Simulation summary

Crystal & Space group & Case & Functional & Remark & Result \\
\hline
ZnScInTe3 & P21/m & - & r2SCAN+rVV10 & - & hole effective mass mh* at 18° to the [10−1] axis 0.29 m0; hole effective mass mh* at 3° to the [101] axis 0.57 m0; effective hole mass parallel to b 0.61 m0 \\
NaSeS2 & C2/c & - & r2SCAN+rVV10 & - & enthalpy of formation -0.51 eV/atom \\
ordered CuGaTe₁.₅S₀.₅ & C2, No. 5 & - & r2SCAN+rVV10 and r2SCAN & - & elastic stiffness constant C11 103 GPa; elastic stiffness constant C12 50.5 GPa; elastic stiffness constant C13 37.5 GPa; elastic stiffness constant C22 89.2 GPa; elastic stiffness constant C23 51.5 GPa; elastic stiffness constant C33 103 GPa \\
CaLa₅Au₆ & Immm, No. 71 & - & r²SCAN & - & V/N 26.4 Å3/atom \\
α-ScO(OH) & Pnma, No. 62 & - & r2SCAN shifted to the HSE06 gap & - & n∞ 1.84; ion-clamped dielectric constant 3.39; refractive index at 589 nm 1.87; zero-frequency electronic birefringence Δn(0) 0.047; refractive-index anisotropy at 589 nm 0.050; Abbe no. 47 \\
Au₂Al & P2₁/m, No. 11 & - & HSE06 & - & min. optical phonon freq. at Γ (imag. as negative) 44.98 cm⁻¹ \\
Ti₃Nb₂Mo₂ & C2/m, No. 12 & - & HSE06 & - & V/N 16.6 Å3/atom \\
AgCuIn₂Se₂Te₂ & C2, No. 5 & - & PBEsol & - & V/N 28.4 Å3/atom \\
Fe2InSnO6 & P1 & - & r2SCAN+U & - & bulk modulus B 184 GPa \\
LiVCoAl & F-43m & - & PBEsol+DMFT & - & long-time d-shell moment in the paramagnet (maximum over sites) 0.064 Bohr magnetons; largest unscreened (instantaneous) d-shell local moment 1.938 Bohr magnetons \\
Nb2TaSiGe5 & C2 & +2.4% biaxial strain in the (001) plane, other dimensions held & r²SCAN & - & near-Fermi-level density of states (DOS, window half-width ≈ 0.2 eV) 0.362 states/eV per atom; ΔE vs. the undeformed cell 20.08 meV atom⁻¹; average in-plane stress (tensile positive) 7.951 GPa \\
Ba6Au3In & P21/m & - & r²SCAN & - & V/N 43.3 Å3/atom \\
ordered Ba₀.₅Sr₀.₅Al₂S₂Se₂ & C222, No. 21 & - & HSE06+BSE & - & refractive index at 589 nm including excitonic effects 2.426 \\
Na4PuMo4O16 & I41/a & - & r²SCAN & - & elastic stiffness constant C11 74.5 GPa; elastic stiffness constant C12 29.4 GPa; elastic stiffness constant C13 35.6 GPa; elastic stiffness constant C33 70.2 GPa; elastic stiffness constant C44 21.8 GPa; elastic stiffness constant C66 19.2 GPa \\
Zn7(SO4)2(OH)10 & P-1 & - & r²SCAN & - & Vzz(S) -2.76 ×10²¹ V/m²; η of the EFG at S 0.63; S quadrupolar coupling constant CQ (absolute value) 4.63 MHz; highest NQR transition frequency for S 2.46 MHz \\
1L-WTe₂/1L-WSeTe & - & - & r2SCAN+rVV10 with HSE06 band edges & this method failed a lab check: barrier for holes & valence band offset (bottom layer relative to the top layer) 0.033 eV \\